Computed values

- Ba3Ga2O6 (I4/mmm): HSE06 calculated bandgap energy 2.46 eV
- BeHg5S3Se3 (P3m1): PET-OMat-S (machine-learned potential) lowest optical phonon frequency at Γ (imaginary shown as negative) 14.80 cm⁻¹
- n = 2 Ruddlesden–Popper Ba3Hf2S7, positive charge carriers (holes): HSE06 + SOC max. power factor/τ (T = 300 K) 10 ×10¹⁰ W/(m K² s), max. power factor/τ (T = 600 K) 30 ×10¹⁰ W/(m K² s), max. power factor/τ (T = 900 K) 47 ×10¹⁰ W/(m K² s)
- cubic LiZn(111)/tetragonal PbTiO3(100) stack: r²SCAN+rVV10 shortest nearest-neighbor distance across the interface 1.99 Å, interface dipole potential step ΔV -0.60 eV
- Bi3Pd3Y (P3m1): r²SCAN+rVV10 ρ 10.48 g cm⁻³, formation energy with respect to competing phases 65 meV/atom, E_coh 4.18 eV/atom, total density of states (TDOS) at E_F 0.33 per eV per atom
- IrSc2Zn (Fm-3m): PBEsol ρ(300 K) 17.5 μΩ cm
- Th2S3-type titanium(III) oxide (Pnma): the study of doping limits (r²SCAN, against HSE06's band edges) E_C − E_F at the n-type doping limit -0.831 eV, p-type Fermi-level pinning energy above the valence-band maximum -1.24 eV
- Ca2Cu4PSi3 (P4mm): r2SCAN absorptive part of the interband relative permittivity at 0.5 eV 38, absorptive part of the interband relative permittivity at 0.75 eV 18, absorptive part of the interband relative permittivity at 1 eV 15, absorptive part of the interband relative permittivity at 1.25 eV 9.8, absorptive part of the interband relative permittivity at 1.5 eV 9.3, absorptive part of the interband relative permittivity at 2 eV 13
- Sr2CuZn4Ge3 (P-4m2): r2SCAN density of states at the Fermi energy 0.27 per eV per atom
- CaIrPt (Imma): r2SCAN incompressibility 166 GPa
- CuLa3Se7Sn (P63), erbium-for-lanthanum substitution (Er_La): r²SCAN+rVV10 with HSE06 band edges (remark: further charges may be stable; 4f levels left out) transition level ε(+/0) measured from the VBM 0.05 eV, transition level ε(+/0) measured down from the CBM 2.13 eV
- Ge2ON2 (Cmc21), Er-on-Ge substitution: r²SCAN with HSE06 band edges (remark: further charges may be stable) number of unpaired spins in the 0 charge state (4f electrons not counted) 1, number of unpaired spins in the -1 charge state (4f electrons not counted) 0.00
- C7H10Al3FNO12P3 (P-1), fluorine monovacancy (V_F): r²SCAN+rVV10 with HSE06 band edges (remark: further charges may be stable) number of singly occupied orbitals in the +1 charge state 0.00, number of singly occupied orbitals in the 0 charge state 1
- orthorhombic germanium monosulfide (Pnma), temperature: 300: Boltzmann equation in PET-OMAD, on a structure that the potential relaxed and DFT didn't MLIP-BTE ⟨κ_lat⟩ at 300 K 3.12 W/mK, phonon thermal conductivity in the direction of highest conductivity at 300 K from Boltzmann transport calculations with an ML potential 5.71 W/mK, min. principal κ_L (300 K, BTE, MLIP) 1.48 W/mK, lattice thermal conductivity anisotropy ratio κ_max/κ_min at 300 K (BTE, machine-learned potential) 3.85, average isotopically pure lattice thermal conductivity at 300 K (BTE, machine-learning potential) 3.23 W/mK, phonon ⟨Γ/ω⟩ at 300 K (MLIP, BTE) 2.00 %; vs expt.: thermal conductivity = 2 W/(m K) (single crystal, 298 K, approximate)
- MnPtSb (F-43m): r2SCAN incompressibility 118 GPa
- S2Se4Sn2Ti (P3m1): rVV10 cell volume per atom 24.5 Å3/atom
- CuAu(101) on TeO2(100) (paratellurite structure): r²SCAN+rVV10 (remark: this method failed a lab check: a work of adhesion's change between two substrates) separation work 0.390 J m⁻², work of adhesion (capped at twice the metal surface energy) 0.389 J m⁻², wetting angle 136 °
- fcc Cu(110)/β-Zr2N2S(10-10) stack: r²SCAN+rVV10 shortest nearest-neighbor distance across the interface 1.99 Å, interface dipole potential step ΔV 0.10 eV
- HgMg2Se4Zn (I-42m): r²SCAN+rVV10 ΔH_f -0.98 eV/atom
- BiPSc4Se2 (P2/m): r2SCAN density of states at the Fermi level with spin-orbit coupling 0.48 per eV per atom
- Ga4PdPt2Sr (R-3m): r2SCAN ħω_p 5.07 eV, v_F,rms 7.87 ×10⁵ m/s, resistivity–mean free path product (ρλ) 16.5 ×10⁻¹⁶ Ω m², minimum plasma energy ħω_p 2.38 eV, largest principal plasma frequency 5.97 eV, resistivity–mean free path product along the best axis 12.2 ×10⁻¹⁶ Ω m²
- Cr5Ti (Cmmm): r2SCAN mean Bader charge on titanium atoms 1.01 e, mean Bader charge on chromium atoms -0.20 e
- AlBa2MnN3 (P-1): r2SCAN largest atomic magnetic moment 3.55 Bohr magnetons, saturation magnetic polarisation J_s 0.00 T, lowest energy among non-FM spin configurations, referenced to FM -173 meV per magnetic atom
- Cs2GePb (I-4c2), (1 1 2) surface: r2SCAN E_surf 0.16 J m⁻²
- C2Nb3 (P-3m1): rev-vdW-DF2 density of electronic states g(E) within roughly 0.2 eV on either side of the Fermi level 0.571 states/eV per atom
- As3CuPb2 (Cc): PBEsol lowest optical phonon frequency at Γ (imaginary shown as negative) 32.02 cm⁻¹
- ScMoSi (Pnma): r2SCAN C_abs/V of a small sphere in water (400–700 nm) 12 μm²/μm³, C_abs/V of a small sphere in water (700–1350 nm) 4.2 μm²/μm³
- In6O12W (R-3), oxygen interstitial (O_i): r²SCAN with HSE06 band edges number of singly occupied orbitals in the +3 charge state 1, number of singly occupied orbitals in the +2 charge state 0.00, number of singly occupied orbitals in the +1 charge state 1, number of singly occupied orbitals in the 0 charge state 0.00, number of singly occupied orbitals in the -2 charge state 0.00
- SrCaTi2O6 (R3): MS-B86bl cell volume per atom 13.0 Å3/atom
- PdAg (Pmmn): r²SCAN-L density of electronic states g(E) within roughly 0.2 eV on either side of the Fermi level 0.566 states/eV per atom
- B2CS (I-42d), at 600 K: r2SCAN median mean free path of heat-carrying phonons 40 nm, thermal-conductivity-weighted median phonon group velocity 6.9 km s⁻¹, median τ of heat-carrying phonons 5.7 ps
- Hg2SSe3Zn2 (R3m), on the lattice of Cd2Hg2SSe3: r2SCAN calculated bandgap energy 0.00 eV